Q: What does HSE06, intrinsic part, bands filled at 300 K give for trigonal PoTe (P3_221)?
A: The intrinsic spin Hall conductivity calculated with HSE06 is -14 ħ/e S/cm and the HSE06 spin Hall conductivity with spin polarization parallel to the spin current is 19 ħ/e S/cm.